r²SCAN run on Ce2La3N6Pu [C2/m] finished: energy above hull = 12 meV/atom, cohesive energy = 5.90 eV/atom, states at Fermi level = 0.55 per eV per atom, unenhanced Sommerfeld coefficient = 15.7 mJ/(mol K²), density = 8.30 g/cm³, formation energy with spin-orbit coupling = -1.599 eV/atom
r2SCAN+U+rVV10 run on Ag3Br2Cl6W [C2/m] finished: energy above hull = 16 meV/atom, states at Fermi level = 0.36 per eV per atom, unenhanced Sommerfeld coefficient = 10.3 mJ/(mol K²), density = 4.93 g/cm³, states at Fermi level with spin-orbit coupling = 0.37 per eV per atom
r2SCAN+rVV10 run on a-Se51Sb34Ge15 (remark: a learned potential made the glass) finished: vibrational entropy at 300 K = 5.24 k_B per atom, zero-point energy = 23.4 meV/atom
a learned potential, harmonic, on a structure that the potential relaxed and DFT didn't run on MgZn3O4 [Pmn21] finished: ratio of the lowest phonon gap's upper edge to its lower (1 if there is no gap) by a learned potential = 1.14, zero-point energy by a learned potential = 65.6 meV per atom, vibrational entropy at 298 K by a learned potential = 154.4 J/(mol K)
r²SCAN run on BPd6Y2 [R-3m] finished: energy above hull = 0.0 meV/atom, cohesive energy = 5.19 eV/atom, states at Fermi level = 0.26 per eV per atom, unenhanced Sommerfeld coefficient = 5.58 mJ/(mol K²), density = 9.43 g/cm³
r²SCAN run on Nb12RhAu3 [Pmmm] finished: energy above hull = 4 meV/atom, cohesive energy = 5.98 eV/atom, states at Fermi level = 1.32 per eV per atom, unenhanced Sommerfeld coefficient = 49.6 mJ/(mol K²), density = 10.68 g/cm³, formation energy with spin-orbit coupling = -0.201 eV/atom
r²SCAN run on CsCl-type LuPd [Pm-3m] finished: energy above hull = 7 meV/atom, cohesive energy = 5.16 eV/atom, states at Fermi level = 0.52 per eV per atom, unenhanced Sommerfeld coefficient = 2.44 mJ/(mol K²), density = 11.72 g/cm³
PBEsol+DMFT run on CoCuRhTi [F-43m] finished: electronic heat capacity coefficient γ = 13.372 mJ/(mol K²)
r²SCAN run on Ag3AuSn4Sr2 [P-4m2] finished: energy above hull = 24 meV/atom, cohesive energy = 3.28 eV/atom, states at Fermi level = 0.38 per eV per atom, unenhanced Sommerfeld coefficient = 8.9 mJ/(mol K²), density = 7.65 g/cm³, formation energy with spin-orbit coupling = -0.413 eV/atom
PBEsol+DMFT run on CoFe8 [I4/mmm] finished: electronic heat capacity coefficient γ = 66.222 mJ/(mol K²)
r²SCAN run on C3HfZr2 [C2/m] finished: energy above hull = 3 meV/atom, cohesive energy = 7.79 eV/atom, states at Fermi level = 0.13 per eV per atom, unenhanced Sommerfeld coefficient = 1.80 mJ/(mol K²), density = 8.53 g/cm³, formation energy with spin-orbit coupling = -1.028 eV/atom
r²SCAN run on AlCdCuS3 [Cm] finished: vibrational entropy (50 K) = 24.0 J/(mol K), vibrational entropy (100 K) = 63.0 J/(mol K), vibrational entropy (200 K) = 130.8 J/(mol K), vibrational entropy (298 K) = 180.6 J/(mol K), vibrational entropy (600 K) = 279.0 J/(mol K), vibrational entropy (1000 K) = 354.0 J/(mol K)
r2SCAN+U run on Ag2AlFeO4 [P-3m1] finished: isochoric heat capacity (50 K) = 28.0 J/(mol K), isochoric heat capacity (100 K) = 64.0 J/(mol K), isochoric heat capacity (200 K) = 122.4 J/(mol K), isochoric heat capacity (298 K) = 154.4 J/(mol K), isochoric heat capacity (600 K) = 185.6 J/(mol K), isochoric heat capacity (1000 K) = 194.4 J/(mol K)
r²SCAN run on Pd5SnTi [P4/mmm] finished: energy above hull = 27 meV/atom, cohesive energy = 4.64 eV/atom, states at Fermi level = 0.22 per eV per atom, unenhanced Sommerfeld coefficient = 3.57 mJ/(mol K²), density = 9.99 g/cm³, formation energy with spin-orbit coupling = -0.571 eV/atom
r²SCAN run on Au6BiSn [Pmm2] finished: energy above hull = 61 meV/atom, cohesive energy = 3.24 eV/atom, states at Fermi level = 0.32 per eV per atom, unenhanced Sommerfeld coefficient = 6.00 mJ/(mol K²), density = 15.32 g/cm³, formation energy with spin-orbit coupling = 0.057 eV/atom
PBEsol+DMFT run on CoSiTi [Pnma] finished: electronic heat capacity coefficient γ = 7.395 mJ/(mol K²)
r2SCAN+rVV10 run on InS5Sr2Te [Cmc21] finished: energy above hull = 81 meV/atom, cohesive energy = 3.98 eV/atom, states at Fermi level = 0.05 per eV per atom, unenhanced Sommerfeld coefficient = 1.08 mJ/(mol K²), density = 4.26 g/cm³, formation energy with spin-orbit coupling = -1.269 eV/atom
PBEsol+DMFT run on FeIr3 [P4/mmm] finished: electronic heat capacity coefficient γ = 14.440 mJ/(mol K²)
r²SCAN run on AgAuMnZn [F-43m] finished: energy above hull = 45 meV/atom, cohesive energy = 2.91 eV/atom, states at Fermi level = 0.35 per eV per atom, unenhanced Sommerfeld coefficient = 3.32 mJ/(mol K²), density = 11.07 g/cm³, formation energy with spin-orbit coupling = -0.174 eV/atom
r²SCAN run on K2La(NO3)5·2H2O [Fdd2] finished: vibrational entropy (50 K) = 72 J/(mol K), vibrational entropy (100 K) = 209 J/(mol K), vibrational entropy (200 K) = 426 J/(mol K), vibrational entropy (298 K) = 589 J/(mol K), vibrational entropy (600 K) = 940 J/(mol K), vibrational entropy (1000 K) = 1253 J/(mol K)
r²SCAN run on AlCa2Rh5Si2 [P4/mbm] finished: energy above hull = 41 meV/atom, cohesive energy = 5.31 eV/atom, states at Fermi level = 0.26 per eV per atom, unenhanced Sommerfeld coefficient = 6.0 mJ/(mol K²), density = 7.16 g/cm³
r²SCAN run on Fe4PdPt3 [Pmmm] finished: energy above hull = 3 meV/atom, cohesive energy = 5.26 eV/atom, states at Fermi level = 0.62 per eV per atom, unenhanced Sommerfeld coefficient = 11.68 mJ/(mol K²), density = 13.7 g/cm³, formation energy with spin-orbit coupling = -0.277 eV/atom
r²SCAN run on SSbSc2 [Pnma] finished: energy above hull = 0.0 meV/atom, cohesive energy = 5.02 eV/atom, states at Fermi level = 0.36 per eV per atom, unenhanced Sommerfeld coefficient = 3.36 mJ/(mol K²), density = 4.58 g/cm³, formation energy with spin-orbit coupling = -1.631 eV/atom
r2SCAN+U run on Ca2MnO6Ru [P21/m] finished: energy above hull = 7 meV/atom, states at Fermi level = 0.07 per eV per atom, unenhanced Sommerfeld coefficient = 1.6 mJ/(mol K²), density = 4.91 g/cm³
r2SCAN+U run on cubic F6MnRb2 finished: isochoric heat capacity (50 K) = 67.5 J/(mol K), isochoric heat capacity (100 K) = 112.5 J/(mol K), isochoric heat capacity (200 K) = 163.8 J/(mol K), isochoric heat capacity (298 K) = 189.0 J/(mol K), isochoric heat capacity (600 K) = 214.2 J/(mol K), isochoric heat capacity (1000 K) = 220.5 J/(mol K)
PBEsol+DMFT run on Ga2IrLaRu [I-4m2] finished: electronic heat capacity coefficient γ = 5.280 mJ/(mol K²)
r²SCAN run on C2InSc4Sn [P-6m2] finished: energy above hull = 3 meV/atom, cohesive energy = 5.36 eV/atom, states at Fermi level = 0.19 per eV per atom, unenhanced Sommerfeld coefficient = 3.52 mJ/(mol K²), density = 4.94 g/cm³, formation energy with spin-orbit coupling = -0.735 eV/atom
r²SCAN run on AlCuY [Pnma] finished: energy above hull = 25 meV/atom, cohesive energy = 4.33 eV/atom, states at Fermi level = 0.62 per eV per atom, unenhanced Sommerfeld coefficient = 4.38 mJ/(mol K²), density = 5.17 g/cm³
PBEsol+DMFT run on VSn3S3Se5 [Pm] finished: electronic heat capacity coefficient γ = 23.68 mJ/(mol K²)
r²SCAN run on FeS4V2 [C2/m] finished: energy above hull = 26 meV/atom, cohesive energy = 4.72 eV/atom, states at Fermi level = 0.12 per eV per atom, unenhanced Sommerfeld coefficient = 2.03 mJ/(mol K²), density = 4.08 g/cm³
r2SCAN+rVV10 run on amorphous In2O3/Al2O3-doped ZnO (15.2 mol% In2O3 and 6.1 mol% Al2O3) (remark: a learned potential made the glass) finished: vibrational entropy at 300 K = 2.68 k_B per atom, zero-point energy = 61.3 meV/atom
PBEsol+DMFT run on Zr2CrAg [P4/mmm] finished: electronic heat capacity coefficient γ = 12.588 mJ/(mol K²)